Zr2SeS2 [C2/c, monoclinic]
functional: r2SCAN
V/N: 21.3 A^3/atom